Computed values

[HSE06 hybrid DFT] CsAgTiF6 (space group P312, no. 149): calculated energy gap = 4.69 eV
[HSE06 hybrid DFT] Co3AlSi5 (space group C2/c): calculated energy gap = 0.00 eV
[HSE06 hybrid DFT] Mg2Cd2Zn2SO5 (space group C2, no. 5): calculated energy gap = 1.93 eV
[HSE06 hybrid DFT] RbYSnBr6 (space group P312, no. 149): calculated energy gap = 4.31 eV
[r2SCAN meta-GGA] LuScNi4 (space group F-43m, no. 216): calculated energy gap = 0.00 eV
[r2SCAN meta-GGA] ordered CoGa0.8Al0.2 (space group P4/mmm, no. 123), +0.75% uniaxial deformation along [110]: calculated energy gap = 0.00 eV
[HSE06 hybrid DFT] PaON (space group F-43m, no. 216): calculated energy gap = 3.45 eV
[HSE06 hybrid DFT] CaAu2GaGe (space group P4/nmm, no. 129): calculated energy gap = 0.00 eV